{"compound": "HgICl", "space_group": "Pmmn", "method": "r²SCAN+D4", "conventional cell volume (Z = 2) [Å³]": 202.1}
{"compound": "Ta-Mo compound TaMo5", "space_group": "P2/m, #10", "method": "EAM (force field)", "unit cell volume (6 atoms) [Å³]": 95.57}
{"compound": "BaN2 (barium diazenide)", "space_group": "C2/c, #15", "method": "PET-MAD-S 1.6 (machine-learned potential)", "cell volume [Å³]": 217.9, "number of atoms in the cell": 12}
{"compound": "Si4GeSn3", "space_group": "P2", "method": "PET-OMat-S (machine-learned potential)", "volume of the conventional unit cell [Å³]": 209.5, "number of formula units Z": 1}